DFT results

Cd3Hg3S4Te2 [P3m1] was studied in PBEsol, where its min. optical phonon freq. at Γ (imag. as negative) equals 13.95 cm^-1 and its lattice contribution to the thermal conductivity normal to the c axis at room temperature equals 1.053 W m-1 K-1.

PdPt4 [Immm, No. 71] was studied in r2SCAN, where its (ρλ)_max (worst transport axis) equals 6.07 ×10⁻¹⁶ Ω m² and its spin polarization of the current equals -1 %.

(NHXeSF5)(AsF6) [P-1] was studied in r2SCAN+rVV10, where its 1s-projected electron count per H site in the occupied bands equals 0.3, its mean energy of the filled hydrogen 1s states measured from the valence band edge equals -5.87 eV, its 5p-projected electron count per Xe site in the occupied bands equals 4.9, its mean energy of the filled xenon 5p states measured from the valence band edge equals -2.48 eV, its 3p-projected electron count per S site in the occupied bands equals 1.2 and its mean energy of the filled sulfur 3p states measured from the valence band edge equals -8.42 eV.

Ta3Au [P4/mmm, No. 123] was studied in PBEsol, where its N(E) within ~0.4 eV of E_F equals 0.875 states/eV per atom.

Within r2SCAN, SrPdSi [P2_13, No. 198] is found to have a reflectance at 450 nm of 51 %, a reflectance at 550 nm of 51 %, a reflectance at 633 nm of 52 % and a reflectance at 650 nm of 51 %.

Within r2SCAN, Ba4Ni3O10 [Cmce, No. 64] is found to have a crystal density of 6.32 g/cm3, an E_compound − E_competing phases of 36 meV per atom and an atomization energy per atom of 4.99 eV/atom.

Within r2SCAN, apatite-type Sr5(AsO4)3Cl is found to have a vibrational Helmholtz free energy at 50 K of 61 meV per atom, a vibrational Helmholtz free energy at 100 K of 59 meV per atom, a vibrational Helmholtz free energy at 200 K of 45 meV per atom, a vibrational Helmholtz free energy at 298 K of 24 meV per atom, a vibrational Helmholtz free energy at 600 K of -79 meV per atom and a vibrational Helmholtz free energy at 1000 K of -271 meV per atom.

Within r2SCAN+rVV10, Zr2Si(101) [I4/mcm] grown on BN(0001) [P6_3/mmc] (remark: this method failed a lab check: work of separation) is found to have a work of separation of 0.456 J m⁻².

Within r2SCAN shifted to the HSE06 gap with spin–orbit coupling, LaBiO2Te [I4mm, No. 107] is found to have a refractive index extrapolated to infinite wavelength of 3.15, an optical dielectric constant of 9.90, an index of refraction at 589 nm of 3.42, a birefringence Δn at long wavelengths of 0.358, a 589 nm birefringence of 0.073 and an energy at which direct absorption first reaches 1 per micrometre of 1.23 eV.

Within r2SCANh, β-barium orthotitanate is found to have a calculated band gap E_g of 5.62 eV.

Within r2SCAN, OsTa/a-HfO2 (remark: a learned potential made the glass; this method failed a lab check: effective work function on HfO₂) is found to have an effective gate work function φ_m,eff of 3.93 eV.

Within r2SCAN, the (010) surface of BaTe2O6 [Cmcm] (ending in Ba over O and 4 O, from the bulk band edges) is found to have a valence band maximum below the vacuum level of 3.32 eV.